YNi$_{2}$Sn$_{2}$ (C2/m) by r2SCAN -> colour CIELAB (L*) 71, colour CIELAB (a*) 0.00, colour CIELAB (b*) -3, colour CIELAB (C*) 3
Zr$_{3}$Rh$_{2}$Pd (P4/mmm) by r2SCAN -> colour CIELAB (L*) 73, colour CIELAB (a*) 9, colour CIELAB (b*) 18, colour CIELAB (C*) 20
Sc$_{4}$Ir$_{3}$Ag (R$\bar{3}$m) by r2SCAN -> colour CIELAB (L*) 77, colour CIELAB (a*) 1, colour CIELAB (b*) 23, colour CIELAB (C*) 23
C10H10AuN2O2S8 (No. 14) by r²SCAN+rVV10 -> colour CIELAB (L*) 50, colour CIELAB (a*) 9, colour CIELAB (b*) -4, colour CIELAB (C*) 10
Sc$_{2}$MgAu$_{4}$In (R$\bar{3}$m) by r2SCAN -> colour CIELAB (L*) 76, colour CIELAB (a*) 6, colour CIELAB (b*) 5, colour CIELAB (C*) 8
La2CuGa4Al3 (P-4m2) by r2SCAN -> colour CIELAB (L*) 82, colour CIELAB (a*) 0.00, colour CIELAB (b*) 2, colour CIELAB (C*) 2
Y$_{2}$NiPtGa$_{4}$ (Amm2) by r2SCAN -> colour CIELAB (L*) 78, colour CIELAB (a*) 1, colour CIELAB (b*) 5, colour CIELAB (C*) 5
Ru$_{3}$GaGe$_{2}$ (P4/mmm) by r2SCAN -> colour CIELAB (L*) 72, colour CIELAB (a*) -2, colour CIELAB (b*) -6